First-principles data

Cu2Au2In in C2/m; DFT-r2SCAN; density: 13.3 g/cm3
Rb6OPo2 in P-3m1; DFT-r2SCAN; density: 4.452 g/cm3; average nearest-neighbor distance: 2.987 angstrom; lattice parameter a: 7.985 angstrom; c lattice constant: 6.394 angstrom; average distance from the Rb site to the atoms in its nearest-neighbour shell: 2.739 angstrom
copper aluminum dioxide in I-4m2; r²SCAN+U; density: 4.07 g/cm3; E_hull (compound itself excluded from the hull): 157 meV/atom [expt.: CuAlO2 (rhombohedral, R-3m): density 5.104 g/cm³ (X-ray)]
Cu2TiO4F2 in C2/c, non-spin-polarized; DFT-r2SCAN; density: 3.84 g/cm3; cohesive energy E_c: 4.60 eV per atom
Te61Ge33As6 glass; a learned potential; density: 5.307 g/cm3; atomic density: 30.065 atoms/nm³; ⟨r⟩: 2.832
ordered In0.75Ga0.25Bi in P-43m; r²SCAN+rVV10; density: 7.17 g/cm3; E_hull (compound itself excluded from the hull): 10 meV/atom; cohesive energy E_c: 2.66 eV per atom; Fermi-level density of states: 0.04 per eV per atom
FeCo4Pt6Rh in Pmm2; DFT-PBEsol; density: 16.32 g/cm3; average nearest-neighbor distance: 2.626 angstrom; lattice parameter a: 2.675 angstrom; b-axis length: 5.337 angstrom; c lattice constant: 11.16 angstrom; mean bond length between the Rh site and its 12 nearest neighbours: 2.691 angstrom
ZnO-Ga2O3-In2O3-WO3 glass (molar ratio 57.5:14.4:10.6:17.5); r²SCAN+rVV10 (remark: a learned potential made the glass); density: 6.09 g/cm3